PBEsol predicts that FeCoNi₂ (Fm3̄m) has a unit cell volume (16 atoms) of 172.1 Å³.

PET-OMat-S (machine-learned potential) predicts that ZnInNO (Pmc2₁) has a unit cell volume of 115.1 Å³ and a number of atoms in the cell of 8.

r2SCAN predicts that EuZr₄S₅ (P6̄m2) has a unit cell volume of 189.1 Å³ and a number of formula units Z of 1.

PBEsol predicts that Re₃Fe₃Ga₂ (Pmmm) has a unit cell volume of 104.4 Å³, a number of atoms in the cell of 8 and a volume per atom of 13.05 Å³.

PBEsol predicts that Ga₅AlN₂Sb₄ (P3m1) has a unit cell volume of 271.2 Å³ and a number of formula units Z of 1.

optB88-vdW predicts that Ga₂SSe₂ (Cc) has a unit cell volume (Z = 4) of 500.1 Å³.

N12 predicts that BaV2O6 (Pbam) has a unit cell volume of 234.0 Å³ and a number of formula units Z of 2.

r2SCAN predicts that KGaO₂ (Ima2) has a unit cell volume (Z = 4) of 245.9 Å³ and a volume per atom of 15.37 Å³.

r2SCAN+D4 gives C15 LuFe₂ a unit cell volume of 372.2 Å³ and a number of atoms in the cell of 24.

vdW-DF2 predicts that rocksalt ScSb (Fm3̄m) has a unit cell volume of 221.4 Å³ and a number of atoms in the cell of 8.

PET-OMat-S (machine-learned potential) predicts that tetragonal PbTiO₃ (remark: doubtful: it relaxed to a cell whose proportions differ from the given one's by over 8%) has a unit cell volume of 70.22 Å³, a number of formula units Z of 1 and a volume per atom of 14.04 Å³.

SevenNet-0 (machine-learned potential) gives CdZn₃O₄ (Pm) a unit cell volume of 107.7 Å³ and a number of formula units Z of 1.

PBEsol predicts that YSc4GaN6 (Cmmm) has a unit cell volume (24 atoms) of 276.5 Å³.

r2SCAN0 predicts that ordered Rb₀.₂Li₀.₈F (I4̄) has a unit cell volume of 234.2 Å³ and a number of atoms in the cell of 20.

HSE06 predicts that ordered Cd₀.₇₅Hg₀.₂₅S (Pmm2) has a unit cell volume (8 atoms) of 205.4 Å³.

LDA predicts that LiHg3 (P63/mmc) has a unit cell volume of 154.1 Å³ and a number of formula units Z of 2.